Computed values

Compound, Space group, Theory, Formation energy per atom [eV atom⁻¹]
Sr3ZrV2O9, C2, r2SCAN+U, -3.2
NiCuF6, R-3, RPA@r2SCAN, -1.5